Q: What does r2SCAN meta-GGA give for Sr2TiGeO6 (Fm-3m)?
A: The net moment per formula unit is 0.00 μB.